r²SCAN+rVV10 run on orthorhombic AgScZrSe4 (Imma) finished: E above hull = 6 meV/atom, E_coh = 4.85 eV atom⁻¹, density = 5.33 g/cc
r²SCAN+U run on rhombohedral BiFe2ScO6 (R3) finished: E above hull = 56 meV/atom, density = 6.57 g/cc, formation energy with SOC = -2.074 eV atom⁻¹
r²SCAN+rVV10 run on triclinic C12H17NO3S (P-1) finished: E above hull = 169 meV/atom, E_coh = 4.61 eV atom⁻¹, density = 1.41 g/cc
r²SCAN+rVV10 run on triclinic (H3S)(BF4) (P-1) finished: E above hull = 0.0 meV/atom, E_coh = 4.03 eV atom⁻¹, density = 2.11 g/cc
r²SCAN+rVV10 run on orthorhombic RbCeScSe5 (Cmcm) finished: E above hull = 0.0 meV/atom, E_coh = 4.54 eV atom⁻¹, density = 5.02 g/cc
r²SCAN+rVV10 run on monoclinic HgTcF6 (C2/m) finished: E above hull = 0.0 meV/atom, E_coh = 3.72 eV atom⁻¹, density = 6.31 g/cc, formation energy with SOC = -2.120 eV atom⁻¹
r²SCAN+rVV10 run on monoclinic K2CeAu2Se4 (C2/m) finished: E above hull = 57 meV/atom, E_coh = 3.88 eV atom⁻¹, density = 6.57 g/cc, formation energy with SOC = -1.144 eV atom⁻¹
r²SCAN+U run on orthorhombic CsBaMoF6 (Imma) finished: E above hull = 28 meV/atom, density = 4.38 g/cc
r²SCAN+rVV10 run on RbK2TlBr4 (P2/m) finished: E above hull = 11 meV/atom, E_coh = 3.08 eV atom⁻¹, density = 3.92 g/cc, formation energy with SOC = -1.690 eV atom⁻¹
r²SCAN+rVV10 run on tetragonal GaPSe4 (P-42c) finished: E above hull = 13 meV/atom, E_coh = 3.23 eV atom⁻¹, density = 4.19 g/cc
r2SCAN meta-GGA run on rhombohedral Li3PtRh3O8 (R-3m) finished: E above hull = 42 meV/atom, E_coh = 4.55 eV atom⁻¹, density = 7.08 g/cc, formation energy with SOC = -1.262 eV atom⁻¹
r²SCAN+rVV10 run on rhombohedral ErTmGeI2 (R3m) (remark: 4f levels left out) finished: E above hull = 0.0 meV/atom, density = 7.04 g/cc, formation energy with SOC = -1.394 eV atom⁻¹
r²SCAN+rVV10 run on triclinic C14H12O2S2 (P-1) finished: E above hull = 227 meV/atom, E_coh = 5.00 eV atom⁻¹, density = 1.57 g/cc
r²SCAN+rVV10 run on Rb4BiH (Cmcm) finished: E above hull = 17 meV/atom, E_coh = 1.76 eV atom⁻¹, density = 3.88 g/cc, formation energy with SOC = -0.389 eV atom⁻¹
r2SCAN meta-GGA run on triclinic Ba4Sr2Ca3 (P-1) finished: E above hull = 0.0 meV/atom, E_coh = 2.02 eV atom⁻¹, density = 2.80 g/cc
r2SCAN meta-GGA run on Na3In3SnO8 (R-3m) finished: E above hull = 21 meV/atom, E_coh = 4.29 eV atom⁻¹, density = 5.54 g/cc, formation energy with SOC = -1.864 eV atom⁻¹
r2SCAN meta-GGA run on BaSrHfZrO6 (P21) finished: E above hull = 12 meV/atom, E_coh = 6.90 eV atom⁻¹, density = 6.87 g/cc, formation energy with SOC = -3.611 eV atom⁻¹
r2SCAN meta-GGA run on triclinic Na2BeSnF6 (P1) finished: E above hull = 49 meV/atom, E_coh = 4.40 eV atom⁻¹, density = 3.44 g/cc, formation energy with SOC = -2.952 eV atom⁻¹
r2SCAN meta-GGA run on orthorhombic ordered Cd0.75Zn0.25O (Pmn2_1) finished: E above hull = 62 meV/atom, E_coh = 3.30 eV atom⁻¹, density = 6.45 g/cc
r²SCAN+rVV10 run on paraelectric thiourea (CH4N2S) finished: E above hull = 20 meV/atom, E_coh = 3.97 eV atom⁻¹, density = 1.53 g/cc
r2SCAN meta-GGA run on orthorhombic KSbF4 (Pmmn) finished: E above hull = 0.0 meV/atom, E_coh = 3.89 eV atom⁻¹, density = 3.71 g/cc, formation energy with SOC = -2.734 eV atom⁻¹
r²SCAN+U run on LiCrF4 (I41md) finished: E above hull = 0.0 meV/atom, density = 3.58 g/cc
r²SCAN+rVV10 run on orthorhombic RbCuMgS2 (Cmme) finished: E above hull = 12 meV/atom, E_coh = 3.77 eV atom⁻¹, density = 3.33 g/cc
r2SCAN meta-GGA run on LaAu2(SO4)4 (C2/m) finished: E above hull = 3 meV/atom, E_coh = 4.41 eV atom⁻¹, density = 4.46 g/cc, formation energy with SOC = -1.458 eV atom⁻¹